Calculated properties

Ba2Zn4Ga3Sn [P-4m2, tetragonal]
functional: r2SCAN meta-GGA
average volume of barium atoms by Bader partitioning: 26.4 Å³
average volume of zinc atoms by Bader partitioning: 19.6 Å³
average volume of gallium atoms by Bader partitioning: 22.9 Å³
average volume of tin atoms by Bader partitioning: 27.9 Å³

La2Ni4Sn3Ge [P-4m2, tetragonal]
functional: r2SCAN meta-GGA
average volume of lanthanum atoms by Bader partitioning: 22.0 Å³
average volume of nickel atoms by Bader partitioning: 16.2 Å³
average volume of tin atoms by Bader partitioning: 22.4 Å³
average volume of germanium atoms by Bader partitioning: 19.6 Å³

Sr3GdRhO6 [R-3c, rhombohedral]
functional: r2SCAN meta-GGA
average volume of strontium atoms by Bader partitioning: 16.2 Å³
average volume of gadolinium atoms by Bader partitioning: 15.1 Å³
average volume of rhodium atoms by Bader partitioning: 11.5 Å³
average volume of oxygen atoms by Bader partitioning: 13.8 Å³

MnNi6Ga5 [Cmmm, orthorhombic]
functional: r2SCAN meta-GGA
average volume of manganese atoms by Bader partitioning: 10.7 Å³
average volume of nickel atoms by Bader partitioning: 12.2 Å³
average volume of gallium atoms by Bader partitioning: 12.0 Å³

VFeRhGa [F-43m]
functional: r2SCAN meta-GGA
average volume of vanadium atoms by Bader partitioning: 9.8 Å³
average volume of iron atoms by Bader partitioning: 12.3 Å³
average volume of rhodium atoms by Bader partitioning: 17.5 Å³
average volume of gallium atoms by Bader partitioning: 12.3 Å³

Ti2CrCu [P4/mmm, tetragonal]
functional: r2SCAN meta-GGA
average volume of titanium atoms by Bader partitioning: 11.3 Å³
average volume of chromium atoms by Bader partitioning: 17.6 Å³
average volume of copper atoms by Bader partitioning: 17.8 Å³

Y8CuGa2 [C2/m]
functional: r2SCAN meta-GGA
average volume of yttrium atoms by Bader partitioning: 23.2 Å³
average volume of copper atoms by Bader partitioning: 35.8 Å³
average volume of gallium atoms by Bader partitioning: 37.9 Å³

CaCu2Al3 [P6/mmm, hexagonal]
functional: r2SCAN meta-GGA
average volume of calcium atoms by Bader partitioning: 13.8 Å³
average volume of copper atoms by Bader partitioning: 21.5 Å³
average volume of aluminum atoms by Bader partitioning: 14.9 Å³

Ba2SnN2 [Cmce, orthorhombic]
functional: r2SCAN meta-GGA
average volume of barium atoms by Bader partitioning: 26.6 Å³
average volume of tin atoms by Bader partitioning: 27.5 Å³
average volume of nitrogen atoms by Bader partitioning: 19.2 Å³

Dy2SnS5 [Pbam]
functional: r2SCAN meta-GGA
average volume of dysprosium atoms by Bader partitioning: 15.4 Å³
average volume of tin atoms by Bader partitioning: 14.5 Å³
average volume of sulfur atoms by Bader partitioning: 24.2 Å³

Mg6InGa2 [Immm, orthorhombic]
functional: r2SCAN meta-GGA
average volume of magnesium atoms by Bader partitioning: 9.5 Å³
average volume of indium atoms by Bader partitioning: 54.2 Å³
average volume of gallium atoms by Bader partitioning: 40.7 Å³

Cu13Fe2Ge2S16 [P-43m]
functional: r2SCAN meta-GGA
average volume of copper atoms by Bader partitioning: 12.8 Å³
average volume of iron atoms by Bader partitioning: 11.8 Å³
average volume of germanium atoms by Bader partitioning: 13.4 Å³
average volume of sulfur atoms by Bader partitioning: 22.6 Å³

LaYIn2 [Pmmm, orthorhombic]
functional: r2SCAN meta-GGA
average volume of lanthanum atoms by Bader partitioning: 26.5 Å³
average volume of yttrium atoms by Bader partitioning: 18.4 Å³
average volume of indium atoms by Bader partitioning: 34.7 Å³

Sc2Ti4O9 [Cc, monoclinic]
functional: r²SCAN+U
average volume of scandium atoms by Bader partitioning: 8.4 Å³
average volume of titanium atoms by Bader partitioning: 8.3 Å³
average volume of oxygen atoms by Bader partitioning: 13.0 Å³

SrMg2S3 [P-3m1, trigonal]
functional: r2SCAN meta-GGA
average volume of strontium atoms by Bader partitioning: 17.6 Å³
average volume of magnesium atoms by Bader partitioning: 6.0 Å³
average volume of sulfur atoms by Bader partitioning: 31.5 Å³

AgCu2AsS4 [I-42m]
functional: r2SCAN meta-GGA
average volume of silver atoms by Bader partitioning: 20.8 Å³
average volume of copper atoms by Bader partitioning: 13.7 Å³
average volume of arsenic atoms by Bader partitioning: 15.4 Å³
average volume of sulfur atoms by Bader partitioning: 23.0 Å³

LaRuPtGa2 [P4/nmm, tetragonal]
functional: r2SCAN meta-GGA
average volume of lanthanum atoms by Bader partitioning: 21.3 Å³
average volume of ruthenium atoms by Bader partitioning: 20.0 Å³
average volume of platinum atoms by Bader partitioning: 26.3 Å³
average volume of gallium atoms by Bader partitioning: 14.5 Å³

Ba2CaB6O12 [R-3, rhombohedral]
functional: r2SCAN meta-GGA
average volume of barium atoms by Bader partitioning: 24.6 Å³
average volume of calcium atoms by Bader partitioning: 11.8 Å³
average volume of boron atoms by Bader partitioning: 1.6 Å³
average volume of oxygen atoms by Bader partitioning: 15.9 Å³

Zr6PtBi2 [P-62m, hexagonal]
functional: r2SCAN meta-GGA
average volume of zirconium atoms by Bader partitioning: 18.5 Å³
average volume of platinum atoms by Bader partitioning: 28.9 Å³
average volume of bismuth atoms by Bader partitioning: 32.5 Å³

C54 TiGe2 [Fddd, orthorhombic]
functional: r2SCAN meta-GGA
average volume of titanium atoms by Bader partitioning: 10.7 Å³
average volume of germanium atoms by Bader partitioning: 18.4 Å³

C22H20N6NiS4 [P-1, triclinic]
functional: r²SCAN+rVV10
average volume of nickel atoms by Bader partitioning: 13.1 Å³
average volume of carbon atoms by Bader partitioning: 10.3 Å³
average volume of nitrogen atoms by Bader partitioning: 18.0 Å³
average volume of hydrogen atoms by Bader partitioning: 6.1 Å³
average volume of sulfur atoms by Bader partitioning: 27.6 Å³

ScMgIn2 [Cmcm, orthorhombic]
functional: r2SCAN meta-GGA
average volume of scandium atoms by Bader partitioning: 13.7 Å³
average volume of magnesium atoms by Bader partitioning: 7.5 Å³
average volume of indium atoms by Bader partitioning: 33.4 Å³

C24H34O14 [P-1, triclinic]
functional: r²SCAN+rVV10
average volume of carbon atoms by Bader partitioning: 7.9 Å³
average volume of hydrogen atoms by Bader partitioning: 4.6 Å³
average volume of oxygen atoms by Bader partitioning: 17.8 Å³

C7H5F2NO [P21/c, monoclinic]
functional: r²SCAN+rVV10
average volume of carbon atoms by Bader partitioning: 9.4 Å³
average volume of hydrogen atoms by Bader partitioning: 4.5 Å³
average volume of oxygen atoms by Bader partitioning: 16.3 Å³
average volume of nitrogen atoms by Bader partitioning: 16.5 Å³
average volume of fluorine atoms by Bader partitioning: 14.7 Å³